crystal; symmetry; method; remark; result
BaSiP2; I4/mcm; r2SCAN+rVV10; -; "unit-cell volume 371.7 Å³; number of formula units Z 4"
TiMo; Fd-3m; EAM (force field); -; unit-cell volume (Z = 8) 266.6 Å³
Pb2SnC2; Imm2; r2SCAN+rVV10; -; "unit-cell volume (Z = 4) 424.2 Å³; volume per atom 21.21 Å³"
K4PH; C2/c; r2SCAN+rVV10; -; "unit-cell volume (24 atoms) 834.0 Å³; volume per atom 34.75 Å³"
KBi3O4F2; Cm; r²SCAN; -; unit-cell volume (20 atoms) 351.2 Å³
Ti3SiO4; Imm2; SevenNet-l3i5 (machine-learned potential); -; unit-cell volume (Z = 2) 169.9 Å³
ordered Cs0.5K0.5HCl2; I422; TPSSh; -; unit-cell volume (16 atoms) 466.6 Å³
C6H5N3OS; P2_1; r2SCAN+rVV10; -; "unit-cell volume 321.3 Å³; number of formula units Z 2"
CsCl-type LiAu; Pm-3m; LAK; -; "unit-cell volume 33.11 Å³; number of formula units Z 1"
Pt2NiAl3; R3m; PET-OMat-S (machine-learned potential); -; "unit-cell volume (hexagonal axes) 302.8 Å³; number of atoms in the cell 18; volume per atom 16.82 Å³"
Ti6GaN; R-3; GGA-PBEsol; -; "unit-cell volume (hexagonal axes) 355.0 Å³; number of atoms in the cell 24"
Mg2CdPAs; P3m1; PET-OMAD-S (machine-learned potential); -; "unit-cell volume 102.2 Å³; number of formula units Z 1"
NaV2F5; Imm2; r2SCAN+U; -; "unit-cell volume 258.1 Å³; number of formula units Z 2"
KRuO3; R-3m; r²SCAN; -; unit-cell volume (hexagonal axes, Z = 9) 612.9 Å³
Hf2Zr2NbC4N; C2/m; r²SCAN; -; "unit-cell volume 245.0 Å³; number of formula units Z 2"
BaNaAuF6; C2; r2SCAN+D3(BJ); -; "unit-cell volume 301.7 Å³; number of formula units Z 2"
Re2MoO9; P4/mmm; CHGNet 0.3.0 (machine-learned potential); -; "unit-cell volume 166.1 Å³; number of formula units Z 1"
strontium orthogermanate; Pna2_1; HSE; -; unit-cell volume (56 atoms) 839.4 Å³
zinc sulphide; P6_222; rev-vdW-DF2; -; "unit-cell volume 107.5 Å³; number of formula units Z 3"
Cs2TcOF5; I4mm; r²SCAN; -; unit-cell volume (18 atoms) 376.7 Å³
Mg2SiO4; P-3m1; rigid-ion Morse (force field); -; unit-cell volume (14 atoms) 150.8 Å³
GeSb3; R-3m; r²SCAN; -; "unit-cell volume (hexagonal axes) 694.5 Å³; number of atoms in the cell 24"
Hf4Ta4Ti7Mn; P-43m; OFR2; -; unit-cell volume (16 atoms) 283.9 Å³
BiTe2; C2/m; r2SCAN+rVV10; -; "unit-cell volume 840.2 Å³; number of atoms in the cell 24"
orthorhombic beryllium silicon nitride; Pna2_1; PBE+D3; -; "unit-cell volume 132.5 Å³; number of formula units Z 4"
Zr2N; Pnnm; HISS; -; unit-cell volume (Z = 2) 95.31 Å³
zinc-blende NbN; F-43m; GGA-PBE; -; unit-cell volume (8 atoms) 108.7 Å³
neon; Im-3m; rVV10; doubtful: two programs disagree under rVV10; "unit-cell volume 33.82 Å³; number of atoms in the cell 2; volume per atom 16.91 Å³"
ZrRhAu2; P4/mmm; PET-OMat-S (machine-learned potential); -; "unit-cell volume 69.85 Å³; number of atoms in the cell 4"
RbCoO2; Pca2_1; PBE+U; -; "unit-cell volume 279.7 Å³; number of formula units Z 4"
CrIr3; Pm-3m; PET-OMat-S (machine-learned potential); -; unit-cell volume (4 atoms) 55.65 Å³
B2 HfRu; -; GGA-PBEsol; -; "unit-cell volume 33.07 Å³; number of atoms in the cell 2"